Calculated properties

According to optPBE-vdW, As2 Rh3 (#115) has a unit cell volume of 80.24 Å³ and a number of formula units Z of 1.

At the r2SCAN level, Ti4MoSi2B (Fmmm) shows a unit cell volume (Z = 8) of 912.0 Å³.

At the SG4 level, CuAl5 (I4/mcm) shows a unit cell volume (Z = 4) of 386.3 Å³ and a volume per atom of 16.10 Å³.

According to HSE06, Cu1 In3 La4 (#25) has a unit cell volume of 250.6 Å³, a number of atoms in the cell of 8 and a volume per atom of 31.32 Å³.

According to EAM (force field), Pd2PtAu (P4/mmm) has a unit cell volume of 61.16 Å³ and a number of atoms in the cell of 4.

According to HSEsol, Rh1 Ta1 (#51) has a unit cell volume of 182.5 Å³ and a number of atoms in the cell of 12.

At the r2SCAN level, Cd1 Pb1 S2 (#156) shows a unit cell volume (Z = 1) of 119.8 Å³.

At the SevenNet-0 (machine-learned potential) level, La1 N2 O1 Ta1 (#46) (remark: doubtful) shows a unit cell volume of 267.9 Å³, a number of formula units Z of 4 and a volume per atom of 13.39 Å³.

At the HSE06 level, Ga1 N2 Sc1 (#38) shows a unit cell volume of 250.3 Å³, a number of formula units Z of 6 and a volume per atom of 10.43 Å³.

According to r²SCANh, Nb4 O48 P8 S3 Sc4 Se1 (#1) has a unit cell volume of 988.7 Å³ and a number of atoms in the cell of 68.

According to TM, TlBiS2 (R3m) has a unit cell volume (hexagonal axes, Z = 3) of 320.9 Å³.

According to r²SCAN+rVV10, S5 Se3 Sn4 (#8) has a unit cell volume of 586.8 Å³ and a number of atoms in the cell of 24.

According to r2SCAN, Li2Pd2Ge (R-3m) has a unit cell volume (hexagonal axes) of 207.6 Å³, a number of formula units Z of 3 and a volume per atom of 13.84 Å³.

According to r2SCAN, Al5 As4 Sb1 (#119) has a unit cell volume of 482.2 Å³ and a number of atoms in the cell of 20.

According to r2SCAN, palladium hydride (PdH) (#225) has a unit cell volume (8 atoms) of 68.96 Å³.

According to r2SCAN, hexagonal C40 titanium disilicide has a unit cell volume of 125.8 Å³ and a number of atoms in the cell of 9.

According to r2SCAN, Cd2 Mo1 O8 W1 (#82) has a unit cell volume (24 atoms) of 301.0 Å³.

According to r2SCAN, Al3 As3 Ga1 In2 P3 (#1) has a unit cell volume of 279.4 Å³ and a number of atoms in the cell of 12.

According to r²SCAN50, Cr1 Cs2 I6 In1 (#225) (remark: not the ground state) has a unit cell volume (Z = 4) of 1733 Å³ and a volume per atom of 43.33 Å³.

According to HSEsol, Ga1 Hf1 Sc2 (#123) has a unit cell volume of 82.28 Å³ and a number of atoms in the cell of 4.

According to PBE+D3(BJ), Au1 I4 In1 (#166) has a unit cell volume (hexagonal axes, 36 atoms) of 1207 Å³.

According to r²SCAN+D3(BJ), Bi1 Sb1 Te3 (#8) has a unit cell volume (Z = 4) of 678.4 Å³.

At the RPBE level, Al1 P2 Sb1 (#115) shows a unit cell volume of 103.9 Å³, a number of formula units Z of 1 and a volume per atom of 25.99 Å³.

According to GFN1-xTB (tight binding), CuPt-ordered In2PAs has a unit cell volume (hexagonal axes) of 326.8 Å³, a number of formula units Z of 3 and a volume per atom of 27.24 Å³.